Calculations on ordered Sr0.2Ca0.8O (I4/m) with r2SCAN yield a density of 3.76 g/cm³, an energy above competing phases of 24 meV/atom and a cohesive energy of 5.58 eV/atom.
Calculations on TiGe2O6 (P-31m) with HSE06+BSE yield a binding energy of the lowest direct exciton of 0.727 eV, an energy of the lowest bright exciton of 3.507 eV and a refractive index at 589 nm with excitons of 2.347.
Calculations on hexagonal YGaO3 (P63cm) with r2SCAN yield a bulk modulus of 174 GPa.
With r2SCAN+rVV10, we obtain for amorphous As31Ge31S38 (remark: a learned potential made the glass) a harmonic heat capacity (100 K) of 0.248 J/(g K), a harmonic heat capacity (150 K) of 0.318 J/(g K), a harmonic heat capacity (200 K) of 0.358 J/(g K), a harmonic heat capacity (250 K) of 0.380 J/(g K), a harmonic heat capacity (300 K) of 0.394 J/(g K) and a harmonic heat capacity (400 K) of 0.409 J/(g K).
Calculations on GaCrF6 (R-3) with r2SCAN+U yield a mean spins with what they induce (Cr) of 3 μB.
With HSE06+SOC, we obtain for the Ga0.5In0.5Sb/AlSb heterojunction, strained to Ga0.5In0.5Sb (001) an electron barrier from the first layer into the second of 0.632 eV, a hole barrier from the first layer into the second of 0.369 eV, a calculated first layer's gap of 0.241 eV and a calculated second layer's gap of 1.242 eV.
With r2SCAN+rVV10, we obtain for MnGeON (P4/nmm) (remark: has imaginary modes) a most imaginary phonon frequency of -182 cm-1.
Calculations on Ca2Pt4GaSi3 (P-4m2) with r2SCAN yield an elastic constant (C11) of 184 GPa, an elastic constant (C12) of 79.2 GPa, an elastic constant (C13) of 127 GPa, an elastic constant (C33) of 198 GPa, an elastic constant (C44) of 52.2 GPa and an elastic constant (C66) of 1.1 GPa.
With r2SCAN, we obtain for β-BaCu4S3 an electron mass (along c) of 0.20 m_e, an electron mass (along a) of 0.44 m_e and an electron mass (along b) of 0.52 m_e.
Calculations on MgZn2Br6·6H2O (Immm) with r2SCAN+rVV10 yield a bulk modulus of 18 GPa.
Calculations on Hf3InC2 MAX phase with r2SCAN yield an energy of formation of -0.94 eV/atom.
With r2SCAN, we obtain for LiThAlSi2 (I-4m2) an interband ε2 (0.5 eV) of 55, an interband ε2 (0.75 eV) of 44, an interband ε2 (1 eV) of 38, an interband ε2 (1.25 eV) of 32, an interband ε2 (1.5 eV) of 27 and an interband ε2 (2 eV) of 20.
Calculations on Ca3Ga (P42/n) with r2SCAN yield a mean Bader charge (Ca) of 1.05 e and a mean Bader charge (Ga) of -3.15 e.
With r2SCAN, we obtain for Ag2Cr2RhS6 (C2/m) (at 300 K) (remark: metallic, and in good metals electrons carry most of the heat; the lattice part leaves out scattering by electrons, so may be too high) a lattice thermal conductivity within one 100 nm grain (a) of 2.8 W/(m K), a lattice thermal conductivity within one 100 nm grain (b) of 2.8 W/(m K) and a lattice thermal conductivity within one 100 nm grain (c) of 2.8 W/(m K).
Calculations on C10H26IKN2O6 (P-1) with r2SCAN+rVV10 yield an electron density of states mass of 4.1 m_e, an effective density of conduction states at 300 K of 2.1e+20 per cm³, a distance to the next conduction band of 0.00 eV, a hole mass of 15 m_e, a hole density of states mass of 14 m_e and an effective density of valence states at 300 K of 1.3e+21 per cm³.
Calculations on Cs2KLiTe2 (Ibam) with r2SCAN+rVV10 yield an energy above hull of 40 meV/atom, a cohesive energy of 2.75 eV/atom, a density of 3.88 g/cm³ and a formation energy with spin-orbit coupling of -1.225 eV/atom.
Calculations on TiSi (Cmcm) with r2SCAN yield a density of 4.275 g/cm³, a mean distance to the nearest neighbour of 2.464 Å, a lattice constant a of 3.509 Å, a lattice constant b of 9.361 Å, a lattice constant c of 3.592 Å and a mean distance from the Ti site to its 7 nearest neighbours of 2.624 Å. In experiments on TiSi (yeite, FeB type, Pnma), the density is 4.24 g/cm³ (single crystal, calculated from EBSD cell and empirical formula).
With r2SCAN+rVV10, we obtain for the ordered Mg0.5Cd0.5As4(111) surface (P-1) a work function of 5.10 eV.
With HSE06, we obtain for interstitial bromine diffusion in 4H-SiC (P63mc) (-1 charge state) a migration barrier (within the (0 0 1) plane) of 1.02 eV.
Calculations on TiIrCoGe (I-4m2) (+1% uniaxial strain along [001]) with SG4 (remark: without LO-TO splitting) yield a top optical phonon of 300 cm-1.
With r2SCAN+SOC, we obtain for electrons in CsLiSO4 (Pnma) a Seebeck coefficient at 300 K (doping 1e+18 per cm³) of -409 μV/K, a Seebeck coefficient at 300 K (doping 1e+19 per cm³) of -218 μV/K and a Seebeck coefficient at 300 K (doping 1e+20 per cm³) of -71 μV/K.
Calculations on Ca2NiN2 (I4/mmm) (at 300 K) with r2SCAN yield a lattice thermal conductivity (a) of 12 W/(m K), a lattice thermal conductivity (b) of 12 W/(m K) and a lattice thermal conductivity (c) of 18 W/(m K).
Calculations on ordered Hg0.5Zn0.5Se (Cm) with HSE06 yield a calculated band gap of 0.90 eV.
Calculations on the La_Ca defect in calcium-intercalated graphite (CaC6) (1 in 8) with HISS yield a density of states within about 0.4 eV of the Fermi level of 0.166 states/eV per atom.
Calculations on BaLaBiO4 (Imma) with r2SCAN yield a bulk modulus of 95 GPa.
With r2SCAN+U, we obtain for Co5SbO8 (C2/c) a field gradient Vzz (Sb) of -2.27 ×10²¹ V/m², a field gradient's asymmetry (Sb) of 0.98, a quadrupole coupling size (Sb) of 29.8 MHz and a highest NQR line (Sb) of 7.92 MHz.
Calculations on KInSb4 (Pnma) with r2SCAN+rVV10 yield an energy of formation of -0.29 eV/atom.
With LDA, we obtain for Fe2ZnAl (I4/mmm) (spins alternating (110) planes) a density of states within about 0.4 eV of the Fermi level of 1.057 states/eV per atom, a spin polarisation near the Fermi level of 13.86 % and a largest spin moment on one atom of 2.040 μB.
Calculations on the Al(2p3/2) photoemission peak of strontium feldspar (SrAl2Si2O8) with HSE06 yield a binding energy from the valence band top of 70.72 eV.
Calculations on CaLa2RhO6 (R-3) (-2.25% biaxial strain in the (0001) plane, other dimensions held) with PBEsol yield a net moment of 0.10 μB/atom.
Calculations on ordered HgSe0.25Te0.75 (P3m1) with Stillinger-Weber (force field) yield a lowest optical phonon at the zone centre (negative if imaginary) of 26.50 cm⁻¹.
With HSE06, we obtain for Nb on Zr's site next to interstitial F in monoclinic ZrO2 (P21/c) (remark: Nb_Zr–F_i can rearrange into a lower defect; the host may rearrange around F_i(0); F_i can rearrange into a lower defect) a binding energy (positive if they attract) (Nb_Zr(+1) + F_i(0) → Nb_Zr–F_i(+1)) of -0.03 eV.